compound	space group	system	method	remark	result
FeC6O2N6H8	No. 12	-	DFT-HSE06	-	calculated minimum vertical gap between the valence and conduction bands 3.57 eV
ZnGa6SiN8	P-42m	-	DFT-r2SCAN	-	volume 11.1 A^3/atom
Cs3PtGa2Sb3	No. 189	-	HSE06+D3	-	volumetric mass density 5.93 g/cm3; energy above the convex hull of competing phases 181 meV per atom
HoCd2	No. 191	-	DFT-r2SCAN	-	color coordinate L* 75; a* (CIELAB colour) 8; CIELAB yellow-blue coordinate b* 7; CIELAB chroma C* 11
NiFeHTeO6	No. 4	-	r²SCAN+U	-	magnetic moment per atom 0.00 μ_B/atom
Ni7GaAs2	No. 139	-	DFT-PBEsol	-	volume 12.2 A^3/atom
TiNiAu	No. 107	partner: Zn(0001)	DFT-PBEsol	-	PBEsol work of adhesion Wad of the interface with Zn(0001) 2.39 J/m^2
K3P6N11	No. 213	K-site vacancy (V_{K}), crystallographic site 4a located at 0.38, 0.38, 0.38	r²SCAN with HSE06 band edges	further charges may be stable	FWHM at 300 K of the luminescence from electron capture by a centre of charge 0 0.71 eV